Simulation summary

monoclinic InSeF (C2/m); r2SCAN+rVV10; C46: -5.3 GPa
monoclinic NbMnLaCaO6 (Pc); r2SCAN+U; C11: 107 GPa; C12: 52.9 GPa; C13: 115 GPa; C22: 159 GPa; C23: 132 GPa; C33: 204 GPa
orthorhombic Al2CaSe2S2 (Cccm); DFT-r2SCAN; C11: 130 GPa; C12: 18.7 GPa; C13: 24.0 GPa; C22: 66.8 GPa; C23: 18.3 GPa; C33: 65.7 GPa
monoclinic AgSbSe3 (C2/m); r2SCAN+rVV10; C44: 16.3 GPa; C55: 7.5 GPa; C66: 7.5 GPa; C15: -6.5 GPa; C25: -3.8 GPa; C35: 3.9 GPa
orthorhombic MgSr3GeN4 (Pnna); DFT-r2SCAN; C11: 172 GPa; C12: 44.2 GPa; C13: 56.5 GPa; C22: 183 GPa; C23: 21.2 GPa; C33: 135 GPa
rhombohedral InPd6Ba2Si (R-3m); DFT-r2SCAN; C11: 119 GPa; C12: 67.5 GPa; C13: 65.9 GPa; C33: 100 GPa; C44: 5.6 GPa; C14: -11.9 GPa
monoclinic Cu2RuY8 (C2/m); DFT-r2SCAN; C11: 84.3 GPa; C12: 37.9 GPa; C13: 49.3 GPa; C22: 91.2 GPa; C23: 38.1 GPa; C33: 92.6 GPa
hexagonal Rh3HoSi2 (P6/mmm); DFT-r2SCAN; C11: 332 GPa; C12: 88.0 GPa; C13: 130 GPa; C33: 395 GPa; C44: 99.7 GPa
IrIn4S2 (C2/m); r2SCAN+rVV10; C44: 21.5 GPa; C55: 37.6 GPa; C66: 14.7 GPa; C15: -3.9 GPa; C25: -14.8 GPa; C35: 0.6 GPa
orthorhombic AlAuEu (Pnma); DFT-r2SCAN; C44: 41.5 GPa; C55: 23.7 GPa; C66: 23.5 GPa
DyNiSn (Pnma); DFT-r2SCAN; C44: 51.1 GPa; C55: 52.6 GPa; C66: 52.6 GPa
SrCaV(PO4)2 (P-1); r2SCAN+U; C24: -8.2 GPa; C25: 2.2 GPa; C26: 6.7 GPa; C34: 6.0 GPa; C35: 4.9 GPa; C36: 2.7 GPa
monoclinic SnAuAs2 (C2/m); DFT-r2SCAN; C11: 204 GPa; C12: 28.7 GPa; C13: 41.1 GPa; C22: 111 GPa; C23: 54.1 GPa; C33: 73.3 GPa
monoclinic MoZrCa2O6 (P2_1/c); r2SCAN+U; C11: 261 GPa; C12: 146 GPa; C13: 90.3 GPa; C22: 300 GPa; C23: 89.4 GPa; C33: 322 GPa
trigonal GaZnAg (P3m1); DFT-r2SCAN; C11: 102 GPa; C12: 83.1 GPa; C13: 58.7 GPa; C33: 172 GPa; C44: 18.6 GPa; C14: 8.2 GPa
Cl (Cmce); r2SCAN+rVV10; C44: 17.0 GPa; C55: 3.8 GPa; C66: 8.0 GPa
chalcopyrite GaAs0.5P0.5 (I-42d); DFT-r2SCAN; C11: 130 GPa; C12: 55.0 GPa; C13: 55.2 GPa; C33: 129 GPa; C44: 66.8 GPa; C66: 66.4 GPa
orthorhombic In4CuIrSc2 (Amm2); DFT-r2SCAN; C11: 122 GPa; C12: 103 GPa; C13: 69.5 GPa; C22: 138 GPa; C23: 71.5 GPa; C33: 157 GPa
tetragonal Ga5Mn2Hf (I4/mmm); DFT-r2SCAN; C11: 189 GPa; C12: 43.1 GPa; C13: 61.6 GPa; C33: 182 GPa; C44: 72.5 GPa; C66: 69.1 GPa
NiRh4 (I4/m); DFT-r2SCAN; C11: 412 GPa; C12: 169 GPa; C13: 198 GPa; C33: 381 GPa; C44: 168 GPa; C66: 146 GPa
La2AgIn3 (Cm); DFT-r2SCAN; C46: 3.1 GPa
orthorhombic gallium dibromide (Pnna); r2SCAN+rVV10; C11: 28.1 GPa; C12: 8.6 GPa; C13: 8.5 GPa; C22: 24.0 GPa; C23: 7.5 GPa; C33: 24.9 GPa
triclinic C16H28Cu4I4N4O2S2 (P-1); r2SCAN+rVV10; C11: 25.8 GPa; C12: 8.4 GPa; C13: 11.5 GPa; C22: 20.1 GPa; C23: 8.5 GPa; C33: 25.9 GPa
orthorhombic Ru2CoLaB2 (Cmmm); DFT-r2SCAN; C44: 80.0 GPa; C55: 104 GPa; C66: 114 GPa